CaYSi$_{4}$N$_{7}$ (P6$_{3}$); PBEsol ΔSCF; Stokes shift ΔS for Ce³⁺ ions: 0.53 eV